Computed values

[r²SCAN+rVV10] ML PdSe₂/TiS₂: unrelaxed work of separation W_sep = 0.294 J/m2, equilibrium interlayer distance deq = 3.008 Å, work function Φ of the contact = 5.940 eV, vacuum level shift on adding the 2D layer = -0.425 eV
[r²SCAN+rVV10] ML SnSe₂/Au(110): unrelaxed work of separation W_sep = 0.989 J/m2, equilibrium interlayer distance deq = 2.278 Å, work function Φ of the contact = 5.052 eV, vacuum level shift on adding the 2D layer = 0.011 eV
[r²SCAN+rVV10] ML GeS/Pt(111) (remark: the sheet didn't stay whole): unrelaxed work of separation W_sep = 2.466 J/m2, equilibrium interlayer distance deq = 2.08 Å, work function Φ of the contact = 5.854 eV, vacuum level shift on adding the 2D layer = -1.281 eV
[r²SCAN+rVV10] ML SnS₂/AuAl₂(111) (remark: the sheet didn't stay whole): unrelaxed work of separation W_sep = 2.584 J/m2, equilibrium interlayer distance deq = 1.618 Å, work function Φ of the contact = 4.565 eV